HgPtO2 in P21/c was studied in DFT-r2SCAN, where its magnetic moment equals 0.00 μB per formula unit.

Within DFT-r2SCAN, Mg2CoH6 in Fm-3m is found to have a magnetic moment of 0.60 μB/formula unit.

Within r²SCAN+rVV10, HoMnPS in C2/m (remark: 4f moments left out) is found to have a magnetic moment of 0.00 μB per formula unit.

KBeAs in C2/m was studied in DFT-r2SCAN, where its total magnetic moment equals 0.00 μB/formula unit.

Within rev-vdW-DF2, Hg3Te2I2 in C2 is found to have a magnetic moment of 0.00 μB/formula unit.

CaNiScO4 in Pnma was studied in r²SCAN+U, where its net moment per formula unit equals 0.00 μB.

PaXeF7 in P1 was studied in r²SCAN+D4, where its net magnetic moment per f.u. equals 0.00 μB.

Within DFT-PBE, MgCoGe in P4/nmm is found to have a total magnetic moment of 0.00 μB per formula unit.